Simulation summary

Within r²SCAN+rVV10, CdFr2Br2Cl2 in #139 is found to have a unit cell volume of 504.0 Å³, a number of atoms in the cell of 14 and a volume per atom of 36.00 Å³.

Within r2SCAN, VWIrRh5 in Amm2 is found to have a unit cell volume (16 atoms) of 220.9 Å³ and a volume per atom of 13.81 Å³.

AlAgGeSe4 in #82 was studied in LDA, where its unit cell volume equals 329.5 Å³ and its number of formula units Z equals 2.

Within r2SCAN, LaLi3As2 in #31 is found to have a unit cell volume (Z = 2) of 245.8 Å³.

CuPd7 in #139 was studied in vdW-DF3-opt2, where its unit cell volume (Z = 2) equals 232.9 Å³ and its volume per atom equals 14.56 Å³.

Within AM05, vacancy-ordered double perovskite WCs2Cl6 is found to have a unit cell volume of 1141 Å³ and a number of atoms in the cell of 36.

GeC in #160 was studied in HSE06, where its unit cell volume (hexagonal axes, 168 atoms) equals 1992 Å³.

Within r2SCAN, Ta6SiC2 in #140 is found to have a unit cell volume of 531.4 Å³ and a number of formula units Z of 4.

Within PBEsol, rock-salt LaS is found to have a unit cell volume (Z = 4) of 198.6 Å³ and a volume per atom of 24.82 Å³.

Within r2SCAN, ScV3B8 in P6/mmm is found to have a unit cell volume (12 atoms) of 99.00 Å³.

PtBaTe in #187 was studied in optB86b-vdW, where its unit cell volume equals 86.08 Å³ and its number of formula units Z equals 1.

Within vdW-DF-C09, rhombohedral Sb in R-3m is found to have a unit cell volume (hexagonal axes) of 185.2 Å³, a number of atoms in the cell of 6 and a volume per atom of 30.86 Å³.